r2SCAN predicts that silicon incorporated on the arsenic sublattice in KZnAs (#187) (sublattice concentration 1/12) has a calculated widest gap near the Fermi level of 0.732 eV and a calculated gap between filled and empty levels of 0.000 eV.